Computed values

ReBe2 (space group Fd-3m); DFT (PBE); net moment 0.0 μB per atom